Computed values

formula, symmetry, case, functional, remark, result
Sc4TiSb5, -, "thin (001)-oriented layer, film thickness ~14 Å, {100}-oriented with respect to the parent cubic axes", DFT (PBEsol), -, DOS within ~0.2 eV of EF 0.367 states/eV per atom
TiNbRu4Al2, "Pmm2, orthorhombic", -, DFT-LDA, -, DOS within ~0.2 eV of EF 0.705 states/eV per atom
Ti2ZnSn, "I-4m2, tetragonal", -, DFT (PBEsol), -, DOS within ~0.2 eV of EF 0.710 states/eV per atom; average Fermi velocity 2.032 10⁵ m/s; G_VRH 39.51 GPa; VRH Young's modulus 106.5 GPa; elastic stiffness c11 156.3 GPa; elastic stiffness c12 149.2 GPa
HfNiSi3, "P2/m, monoclinic", biaxially strained by -0.8% in the (100) plane, DFT (PBEsol), -, DOS within ~0.2 eV of EF 0.182 states/eV per atom; strain-induced change in total energy 2.061 meV/atom; average in-plane stress (tensile positive) -2.815 GPa
AgCu2In5, "Cm, monoclinic", biaxially strained by -2.4% in the (001) plane, r2SCAN meta-GGA, "doubtful: the k-mesh, or the interpolation on it, may be too coarse", DOS within ~0.2 eV of EF 0.324 states/eV per atom
V2GaC, "P63/mmc, hexagonal", uniaxially strained by +2.4% along [11-20], DFT (PBEsol), -, DOS within ~0.2 eV of EF 0.563 states/eV per atom; strain-induced change in total energy 6.076 meV/atom; applied uniaxial stress (σ > 0 for tension) 6.970 GPa
HfAuPtZn, "F-43m, cubic", -, r²SCAN+SOC, -, DOS within ~0.2 eV of EF 0.447 states/eV per atom; average Fermi velocity 7.080 10⁵ m/s
Zr8W, I4/mmm, -, vdW-DF-cx, -, DOS within ~0.2 eV of EF 1.607 states/eV per atom
C15 NbCo2, "Fd-3m, cubic", uniaxially strained by +3% along [001], LAK, -, DOS within ~0.2 eV of EF 1.441 states/eV per atom
carbon diselenide, "P-3m1, trigonal", -, HSE06 hybrid DFT, -, DOS within ~0.2 eV of EF 0.501 states/eV per atom; average Fermi velocity 6.908 10⁵ m/s
CaSiSe3, "Pm-3m, cubic", -, r2SCAN meta-GGA, -, DOS within ~0.2 eV of EF 0.421 states/eV per atom
Sr2FeCrSe6, "Fm-3m, cubic", under 4 GPa pressure, DFT (PBEsol), -, DOS within ~0.2 eV of EF 0.892 states/eV per atom; spin polarization near EF 13.06 %; highest spin magnetic moment among all atomic sites 2.657 Bohr magnetons